Calculated properties

crystal, space group, functional, lowest optical phonon at the zone centre (negative if imaginary) [cm⁻¹]
Ta3W2Ru, Cmm2, DFT-PBEsol, 57.93